formula	symmetry	system	method	remark	result
CsK₂As	Fm3̄m	-	HSE06 with spin-orbit coupling where it matters, at 300 K	-	valence-band DOS effective mass md* from HSE06 5.57 m_0
Ba₃BN₃	P4/mmm	conduction-band electrons	r2SCAN+SOC	The undoped crystal's own electrons and holes change the coefficient by 10 μV/K or more up to 10¹⁹ per cm³ at 900 K, and the second set's often at heavier doping and lower temperature too. Those values hang on the gap, and on giving electrons and holes the same relaxation time. r2SCAN usually makes a gap too narrow. HSE06 gives these bands a gap of 1.31 eV	highest power factor normalised by the relaxation time at 300 K 7.3 ×10¹⁰ W/(m K² s); highest power factor normalised by the relaxation time at 600 K 25 ×10¹⁰ W/(m K² s); highest power factor normalised by the relaxation time at 900 K 49 ×10¹⁰ W/(m K² s)
BaMg₂Sb₂	P3̄m1	Li_Mg, in the growth that favours it most	r2SCAN+rVV10 with HSE06 band edges	-	E_f(q = 0, EF = E_VBM) 0.89 eV; E_f(q = -1, EF = E_VBM) 0.92 eV
MgTeO4	Cmmm	-	r2SCAN	-	energy above the hull (EAH) 21 meV per atom; cohesive energy Ec 4.31 eV per atom; density 5.38 g/cm³; SOC-corrected formation energy -1.742 eV per atom
SrHg₂	Cmmm	-	r2SCAN	doubtful: the cell's symmetry or starting geometry may have kept it from a lower structure	density of states N(E) averaged over approximately EF ± 0.4 eV 0.568 states/eV per atom; maximum phonon frequency at Γ (simulation cell) 129.9 1/cm
lanthanum rhodate	Pnma	N_O, site 8d at 0.2 0.55 0.7	r2SCAN with HSE06 band edges	-	N_unpaired (q = 0) 1; N_unpaired (q = -1) 0.00
TiV₃In₂C₂	P3m1	-	r2SCAN	-	magnetic moment 0.0 μ_B/atom
La₄Ti₃O₁₂	R3̄	-	r2SCAN	-	bulk modulus B0 165 GPa
Ba₄CaAg	C2/c	-	r2SCAN	-	shortest Ba–Ag distance 3.37 Å; shortest Ba–Ca distance 4.05 Å
amorphous Hf2Si2O5N2	-	Zn on Si's site, mean over sites	HSE06	this method failed its lab check in oxides; a learned potential made the glass	ε(−/0) − Ev 1.36 eV; Ec − ε(−/0) 3.02 eV; ε(2−/−) − Ev 1.41 eV; Ec − ε(2−/−) 2.98 eV; ε(2−/0) − Ev 1.38 eV; Ec − ε(2−/0) 3.00 eV
K₄OIBr	I4mm	-	r2SCAN+rVV10 shifted to the HSE06 gap	-	RI (long-wavelength limit) 1.66; optical permittivity ε_opt 2.75; index of refraction n for 589 nm light 1.70; long-wavelength refractive-index anisotropy 0.016; birefringence Δn at 589 nm 0.015; direct optical absorption onset E_onset at 1 μm⁻¹ 2.80 eV
ZnF₂(101) with a Si₂N₂O(100) overlayer	-	-	r2SCAN+rVV10	-	smallest cross-interface atomic separation 1.64 Å
K4LiCe3S8	R-3m	-	r2SCAN+rVV10	-	saturation magnetization 0.028 T; electron spin polarisation at εF 100 %
YCuGe2	P21/m	-	r2SCAN	-	average Bader charge of Y 1.68 e; average Bader charge of Cu -0.24 e; average Bader charge of Ge -0.72 e
Sr₃Sb₂O₈	R3̄m	-1% biaxial strain in the (0001) plane	r2SCAN	doubtful	reciprocal of the direction-averaged inverse hole effective mass 2.282 m_0
SrCa6Ag2	C2/m	(001) surface, ending in Sr over Ca and, on the other side, ending in Ca over Ca and Ag	r2SCAN	-	γ_avg 0.50 J/m^2; average isotropic surface stress (positive = tensile) 0.3 N/m